DFT results

TASK run on Al2GeO5 (space group Pnma) finished: theoretical min. direct gap minus Eg (TASK mGGA) = 0.03 eV